According to r²SCAN, Sn₂AuPd₆ (C2/m) has an interband contribution to ε_2 at 0.5 eV of 63, an interband contribution to ε_2 at 0.75 eV of 48, an interband contribution to ε_2 at 1 eV of 24, an interband contribution to ε_2 at 1.25 eV of 15, an interband contribution to ε_2 at 1.5 eV of 13 and an interband contribution to ε_2 at 2 eV of 11.
According to r²SCAN, SrMgAu2Al (I-4m2) has an interband contribution to ε_2 at 0.5 eV of 75, an interband contribution to ε_2 at 0.75 eV of 31, an interband contribution to ε_2 at 1 eV of 35, an interband contribution to ε_2 at 1.25 eV of 30, an interband contribution to ε_2 at 1.5 eV of 23 and an interband contribution to ε_2 at 2 eV of 10.
At the r2SCAN+rVV10 level, Bi₃Sn₄ (R-3m) shows an interband contribution to ε_2 at 0.5 eV of 311, an interband contribution to ε_2 at 0.75 eV of 148, an interband contribution to ε_2 at 1 eV of 93, an interband contribution to ε_2 at 1.25 eV of 48, an interband contribution to ε_2 at 1.5 eV of 25 and an interband contribution to ε_2 at 2 eV of 8.6.
According to r²SCAN, Pd₅Ca₂Si₃ (Ibam) has an interband contribution to ε_2 at 0.5 eV of 121, an interband contribution to ε_2 at 0.75 eV of 61, an interband contribution to ε_2 at 1 eV of 37, an interband contribution to ε_2 at 1.25 eV of 27, an interband contribution to ε_2 at 1.5 eV of 22 and an interband contribution to ε_2 at 2 eV of 11.
At the r²SCAN level, Au₆Ag₅Mg (Cmmm) shows an interband contribution to ε_2 at 3 eV of 5.5 and an interband contribution to ε_2 at 5 eV of 4.5.
According to r²SCAN, Al₄Fe₃ (I4/mmm) has an interband contribution to ε_2 at 3 eV of 19 and an interband contribution to ε_2 at 5 eV of 13.
According to r²SCAN, Ca2LaRh9 (R-3m) has an interband contribution to ε_2 at 3 eV of 13 and an interband contribution to ε_2 at 5 eV of 6.9.
At the r²SCAN level, Sc3N2S (P63/mmc) shows an interband contribution to ε_2 at 3 eV of 2.0 and an interband contribution to ε_2 at 5 eV of 6.6.